Calculated properties

compound & symmetry & theory & result \\
\hline
YBa2NbO6 & P4/mmm & r²SCAN & unit-cell volume 152.8 Å³; number of atoms in the cell 10 \\
Ti3W2Si3 & P63/mcm & r²SCAN & unit cell volume 241.9 Å³; number of atoms in the cell 16 \\
Sr5Ti7O19 & Pmma & r2SCAN+U & unit cell volume (62 atoms) 730.4 Å³; volume per atom 11.78 Å³ \\
rock-salt NbC & Fm-3m & GGA-PBE & conventional cell volume 90.12 Å³; number of formula units Z 4 \\
Zr4CoNi3 & Pmm2 & r²SCAN & volume of the unit cell 131.5 Å³; number of atoms in the cell 8 \\
Ni5AlSi & P4/mmm & r²SCAN & cell volume 80.22 Å³; number of formula units Z 1; volume per atom 11.46 Å³ \\
Ti2RhN & R-3m & MACE-MPA-0 (machine-learned potential) & volume of the conventional unit cell (hexagonal axes, 12 atoms) 150.1 Å³ \\
CuCo2Al3 & I4/mmm & PET-OMat-S (machine-learned potential) & unit-cell volume 291.2 Å³; number of atoms in the cell 24; volume per atom 12.13 Å³ \\